sodium iridium oxide (Na₃IrO₄) (Cmmm, no. 65) was studied in r²SCAN, where its stiffness coefficient c44 equals 59.7 GPa, its stiffness coefficient c55 equals 57.0 GPa and its stiffness coefficient c66 equals 55.4 GPa. Within r²SCAN, intermetallic Hf₃Rh₄In (R3̄m, no. 166) (remark: elastically unstable) is found to have a stiffness coefficient c11 of 266 GPa, a stiffness coefficient c12 of 164 GPa, a stiffness coefficient c13 of 134 GPa, a stiffness coefficient c33 of 236 GPa, a stiffness coefficient c44 of 4.3 GPa and a stiffness coefficient c14 of -27.4 GPa. Within r²SCAN, Zr3Al (Pm-3m) is found to have a stiffness coefficient c11 of 153 GPa, a stiffness coefficient c12 of 76.8 GPa and a stiffness coefficient c44 of 79.1 GPa. Within r2SCAN+rVV10, tin tantalum telluride (SnTa₂Te₄) (P2₁/c, no. 14) is found to have a stiffness coefficient c44 of 12.3 GPa, a stiffness coefficient c55 of 5.9 GPa, a stiffness coefficient c66 of 56.4 GPa, a stiffness coefficient c15 of -1.6 GPa, a stiffness coefficient c25 of 2.6 GPa and a stiffness coefficient c35 of 0.0 GPa. Within r2SCAN+rVV10, Bi₂Sb₂Te₃Se₃ (R3m, no. 160) is found to have a stiffness coefficient c11 of 81.7 GPa, a stiffness coefficient c12 of 21.2 GPa, a stiffness coefficient c13 of 18.6 GPa, a stiffness coefficient c33 of 34.3 GPa, a stiffness coefficient c44 of 17.8 GPa and a stiffness coefficient c14 of 9.2 GPa. Within r2SCAN+rVV10, SrCaIrGa (R3m) is found to have a stiffness coefficient c11 of 80.6 GPa, a stiffness coefficient c12 of 52.1 GPa, a stiffness coefficient c13 of 15.0 GPa, a stiffness coefficient c33 of 28.9 GPa, a stiffness coefficient c44 of 6.5 GPa and a stiffness coefficient c14 of 2.5 GPa. C₈H₂₄F₆N₂Tc (R3̄, no. 148) was studied in r2SCAN+rVV10, where its stiffness coefficient c15 equals -0.2 GPa. Ca2LaAg9 (R-3m) was studied in r²SCAN, where its stiffness coefficient c11 equals 100 GPa, its stiffness coefficient c12 equals 58.5 GPa, its stiffness coefficient c13 equals 53.3 GPa, its stiffness coefficient c33 equals 115 GPa, its stiffness coefficient c44 equals 20.3 GPa and its stiffness coefficient c14 equals 4.3 GPa. Cs2LiPO4 (Cmc21) was studied in r²SCAN, where its stiffness coefficient c44 equals 5.5 GPa, its stiffness coefficient c55 equals 16.7 GPa and its stiffness coefficient c66 equals 14.8 GPa. La2Mg3Ni2In (Cm) was studied in r²SCAN, where its stiffness coefficient c11 equals 107 GPa, its stiffness coefficient c12 equals 35.6 GPa, its stiffness coefficient c13 equals 37.6 GPa, its stiffness coefficient c22 equals 82.2 GPa, its stiffness coefficient c23 equals 53.2 GPa and its stiffness coefficient c33 equals 82.0 GPa. intermetallic Hf₃ZrNi₂ (Fmm2, no. 42) was studied in r²SCAN, where its stiffness coefficient c44 equals 11.9 GPa, its stiffness coefficient c55 equals 17.2 GPa and its stiffness coefficient c66 equals 36.7 GPa. Within r²SCAN, sodium manganese hydride (Na₃MnH₈) (I4̄2m, no. 121) is found to have a stiffness coefficient c11 of 84.1 GPa, a stiffness coefficient c12 of 13.2 GPa, a stiffness coefficient c13 of 26.5 GPa, a stiffness coefficient c33 of 54.0 GPa, a stiffness coefficient c44 of 26.5 GPa and a stiffness coefficient c66 of 15.2 GPa. SrZnO₂ (strontium zincate) (I4̄2d, no. 122) was studied in r²SCAN (remark: elastically unstable), where its stiffness coefficient c11 equals 232 GPa, its stiffness coefficient c12 equals 95.0 GPa, its stiffness coefficient c13 equals 70.6 GPa, its stiffness coefficient c33 equals 78.7 GPa, its stiffness coefficient c44 equals 30.8 GPa and its stiffness coefficient c66 equals -35.7 GPa. TaO₂Cl (tantalum dioxide chloride) (Cmcm, no. 63) was studied in r2SCAN+rVV10, where its stiffness coefficient c44 equals 12.4 GPa, its stiffness coefficient c55 equals 55.0 GPa and its stiffness coefficient c66 equals 18.7 GPa. Within r²SCAN, intermetallic YAu₈Al₂ (C2/m, no. 12) is found to have a stiffness coefficient c46 of 20.5 GPa. Within r²SCAN, BiGaRuO6 (P42nm) is found to have a stiffness coefficient c11 of 216 GPa, a stiffness coefficient c12 of 147 GPa, a stiffness coefficient c13 of 128 GPa, a stiffness coefficient c33 of 429 GPa, a stiffness coefficient c44 of 92.8 GPa and a stiffness coefficient c66 of 177 GPa.